Simulation summary

Q: What does r2SCAN meta-GGA give for AuSbAs2 (R3m, No. 160)?
A: The ΔE_hull is 126 meV atom⁻¹, the cohesion energy is 2.84 eV per atom, the density of states at the Fermi level is 0.40 per eV per atom, the bare Sommerfeld coefficient is 3.80 mJ/(mol K²), the mass density is 9.04 g cm⁻³ and the energy of formation including the spin-orbit interaction is 0.086 eV per atom.